{"compound": "V2FeGe", "space_group": "P21/m, no. 11", "method": "r2SCAN+SOC", "spin magnetisation [T]": 0.49}
{"compound": "CaNi3", "space_group": "R-3m", "method": "r2SCAN+SOC", "spin magnetisation [T]": 0.21}